Crystal; Symmetry; System; Theory; Remark; Result
Rb3Ag2CaCl9; P-3m1; -; r²SCAN+rVV10; -; "Vzz(Ag) -0.54 ×10²¹ V/m²; η of the EFG at Ag 0.00; Vzz(Ca) -0.60 ×10²¹ V/m²; η of the EFG at Ca 0.00; Ca quadrupolar coupling constant CQ (absolute value) 0.596 MHz; position of the highest-frequency peak in the calcium NQR spectrum 0.128 MHz"
bixbyite indium oxide; Ia-3; germanium diffusing interstitially, 4+ charge state; r²SCAN; r2SCAN's barrier changed by -0.67 eV from the smaller supercell to the larger, so it may not be converged in the cell's size; 3D migration barrier 1.12 eV
Sr2HfTcO6; Fm-3m; -; r²SCAN shifted to the HSE06 gap; -; "long-wavelength index of refraction 2.15; electronic contribution to the dielectric constant 4.61; refractive index n (λ = 589 nm) 2.24; direct-transition absorption onset at α = 1 × 10⁴ cm⁻¹ 3.43 eV; calculated absorption threshold measured from the band-gap energy 1.21 eV; direct-transition absorption onset at α = 10 × 10⁴ cm⁻¹ 3.51 eV"
Ca3NF3; Pm-3m; -; r²SCAN; without LO-TO splitting; maximum zone-center phonon frequency (no LO-TO splitting) 378 1/cm
LiTlNbF6; P-31c; -; r²SCAN shifted to the HSE06 gap; -; "calculated absorption threshold measured from the band-gap energy 3.84 eV; direct-transition absorption onset at α = 10 × 10⁴ cm⁻¹ 6.36 eV; direct optical absorption coefficient α at λ = 589 nm 0.00 per μm; maximum theoretical PV efficiency for a 0.5-micrometer-thick absorber (direct absorption only) 1.5 %"
selenate jarosite KFe3(SeO4)2(OH)6; -; -; r²SCAN+U; -; "phonon cut-off frequency ν_max 3602 1/cm; highest LO phonon frequency at Γ 3600 1/cm; DOS-weighted average phonon frequency ωav 678 1/cm; Debye temperature from the mean phonon frequency 1301 K; widest gap in the phonon density of states 2476 1/cm; zero-point energy (ZPE) 126.2 meV/atom"
Cd2HgZnTe4; P3m1; -; rMS-RPBEl; -; hole conductivity effective mass (directional harmonic mean) 0.092 m_e
Y6TaO12; R-3; -; r²SCAN; -; maximum spin moment within an atomic sphere 0.41 μ_B
SrMg2ZnGe; I4mm; -; r²SCAN; -; E_f -0.40 eV atom⁻¹
MgAs2; I4122; iron-on-arsenic substitution; the study of a defect (r²SCAN, along one configuration coordinate); -; "defect emission linewidth (FWHM) at T = 300 K 0.33 eV; defect electron-phonon coupling strength (Huang-Rhys S) 19.1"
Pd3Se2; R32; -; N12; -; mean density of states in a window of roughly ±0.2 eV centred on EF 0.375 states/eV per atom
RaPb3Br8; Pm-3m; -; r²SCAN+rVV10 shifted to the HSE06 gap; -; "direct-transition absorption onset at α = 10 × 10⁴ cm⁻¹ 4.02 eV; direct optical absorption coefficient α at λ = 589 nm 0.00 per μm; maximum theoretical PV efficiency for a 0.5-micrometer-thick absorber (direct absorption only) 0.2 %"
H2SeBr6; C2/c; -; r²SCAN+rVV10 shifted to the HSE06 gap; -; "long-wavelength index of refraction 2.28; electronic contribution to the dielectric constant 5.19; refractive index n (λ = 589 nm) 2.50; long-wavelength birefringence 0.203; Δn at 589 nm 0.299; Abbe's number 6.5"
ScHfSiAs; R3m; spin-orbit: if heavy; Ziman's formula (on r²SCAN's electron-phonon coupling, with PBEsol's spin-orbit correction); -; phonon-limited TCR at 300 K (r2SCAN, including any SOC correction) 0.389 % per K
yttrium nickel borocarbide(101); I4/mmm; terminated by half a layer of Y over Ni; r²SCAN; -; surface formation energy 2.15 J/m2
Rb2AgAsF6; Fm-3m; -; GGA-PBEsol; -; calculated smallest direct gap 3.050 eV
Cs3TlU2Te6; C2/m; -; r²SCAN+rVV10; -; net magnetic moment μ 0.33 μB per atom
Zn6Ga2Al; P-1; -; r²SCAN; -; "Al quadrupolar coupling constant CQ (absolute value) 2.92 MHz; position of the highest-frequency peak in the aluminum NQR spectrum 0.779 MHz"
LaScO3/Sr0.5Pb0.5SnO3 on Sr0.5Pb0.5SnO3(001); -; -; a dielectric-dependent hybrid with spin–orbit coupling; this method failed a lab check: barrier for electrons; conduction-band edge of Sr0.5Pb0.5SnO3 above that of LaScO3 -2.440 eV
Tl2AgU2Te6; C2/m; -; r²SCAN+rVV10; -; "hull distance 99 meV/atom; cohesion energy 3.77 eV atom⁻¹; D_calc 7.48 g cm⁻³; ΔEf with SOC -0.588 eV atom⁻¹"
lanthanum niobate; P2/c; conduction-band electrons; r²SCAN with spin–orbit coupling; -; "thermoelectric power at 300 K and a carrier density of 1e+18 cm⁻³ -638 μV K⁻¹; thermoelectric power at 300 K and a carrier density of 1e+19 cm⁻³ -441 μV K⁻¹; thermoelectric power at 300 K and a carrier density of 1e+20 cm⁻³ -248 μV K⁻¹; thermoelectric power at 300 K and a carrier density of 1e+21 cm⁻³ -89 μV K⁻¹"
Sr2GeO4; Pnma; -; r²SCAN; -; "average volume of strontium atoms by Bader partitioning 16.9 Å^3; average volume of germanium atoms by Bader partitioning 7.7 Å^3; average volume of oxygen atoms by Bader partitioning 15.7 Å^3"
Y7Pt5In6Ge3; P-6; -; r²SCAN; -; E_f -1.04 eV atom⁻¹
ZrAgZn11; C2/m; -; r²SCAN; -; elastic stiffness C46 1.0 GPa